Computed values

Compound & Symmetry & Case & Theory & Remark & Result \\
\hline
ZrSiC$_{2}$ & #160 & - & rev-vdW-DF2 & - & formation energy 0.33 eV/atom \\
bismuth magnesium selenide (Bi$_{2}$MgSe$_{4}$) & #166 & valence-band holes & r2SCAN + spin-orbit coupling & The undoped crystal's own electrons and holes change the coefficient by 10 μV/K or more up to 10¹⁸ per cm³ at 600 K and up to 10¹⁹ at 900 K, and the second set's often at heavier doping and lower temperature too. Those values, of which some even have their sign reversed, hang on the gap, and on giving electrons and holes the same relaxation time. r2SCAN usually makes a gap too narrow. HSE06 gives these bands a gap of 0.51 eV & Seebeck coefficient S at T = 600 K and doping concentration 1e+18 cm⁻³ 293 μV/K; Seebeck coefficient S at T = 600 K and doping concentration 1e+19 cm⁻³ 291 μV/K; Seebeck coefficient S at T = 600 K and doping concentration 1e+20 cm⁻³ 134 μV/K \\
SmCu2Al & Pnma & - & r²SCAN & - & density 7.07 g/cm^3; energy relative to competing phases 67 meV per atom; density of states at the Fermi level 0.62 per eV per atom \\
PS$_{2}$ & #164 & - & optB86b-vdW & - & formation energy -0.07 eV/atom \\